First-principles data

According to r²SCAN, VO (No. 59) has a cell volume V (Z = 2) of 38.88 Å³. According to r2SCAN+U, RbBe2MoF8 (No. 148) has a cell volume V (hexagonal axes) of 505.4 Å³ and a number of atoms in the cell of 36. According to GGA-PBE, PbSi2Ge3 (No. 20) has a cell volume V of 602.2 Å³, a number of atoms in the cell of 24 and a volume per atom of 25.09 Å³. At the LDA level, CuGeSb2S5 (No. 156) shows a cell volume V (9 atoms) of 174.7 Å³ and a volume per atom of 19.41 Å³.